phenakite-type FLiBe by r2SCAN → electronic dielectric constant 1.78
half-Heusler RhSbTi by r2SCAN → electronic dielectric constant 17.21
CaGeO3 in R-3c by r2SCAN → electronic dielectric constant 4.05, lowest optical phonon frequency at Γ 60 cm⁻¹, highest zone-centre phonon wavenumber with the longitudinal-optical (LO) correction 819 cm⁻¹, average frequency ω$_{avg}$ of the polar lattice vibrations 186 cm⁻¹
rhombohedral O$_{2}$SrTl$_{2}$ in #166 by r2SCAN → electronic dielectric constant 6.11, lowest optical phonon frequency at Γ 32 cm⁻¹, highest zone-centre phonon wavenumber with the longitudinal-optical (LO) correction 441 cm⁻¹
NiSiS in Pca21 by r2SCAN → electronic dielectric constant 19.16, lowest optical phonon frequency 165 cm⁻¹, highest zone-centre phonon wavenumber with the longitudinal-optical (LO) correction 474 cm⁻¹, largest principal refractive index 4.40, average Born effective charge of Ni -2.44 e
monoclinic ordered Ba$_{0.5}$Sr$_{0.5}$MgS$_{2}$ in #8 by r2SCAN → electronic dielectric constant 4.38
tetragonal AlAs$_{4}$CuGe$_{2}$ in #82 by r2SCAN → electronic dielectric constant 15.13
orthorhombic BNaO$_{4}$Zr in #62 by r2SCAN → electronic dielectric constant 3.19, lowest optical phonon frequency at Γ -9 cm⁻¹, highest zone-centre phonon wavenumber with the longitudinal-optical (LO) correction 1388 cm⁻¹